Calculated properties

Compound, Space group, Theory, Result
TaI3Br, P-1, r²SCAN+rVV10, cell volume V 347.8 Å³; number of atoms in the cell 10
PbBi2Te4, I-4m2, GFN1-xTB (tight binding), unit-cell volume 452.8 Å³; number of atoms in the cell 14
Cd8SeS3Te4, Pm, PET-MAD-S 1.6 (machine-learned potential), unit cell volume 487.3 Å³; number of formula units Z 1
I4BrCl, P1, HSE06+D3(BJ), cell volume (Z = 2) 463.2 Å³
NaKF₂, R3̄m, CHGNet 0.3.0 (machine-learned potential), unit-cell volume (hexagonal axes) 197.5 Å³; number of formula units Z 3
CdAl₃Ti₁₂P₂, P6̄, PET-OMat-S (machine-learned potential), volume of the unit cell (Z = 1) 300.0 Å³
NbSi3C4, R3m, OFR2, "cell volume V (hexagonal axes, Z = 3) 272.5 Å³"
ordered Ga₀.₅Al₀.₅N, R3̄m, LDA, "cell volume (hexagonal axes, 12 atoms) 103.9 Å³"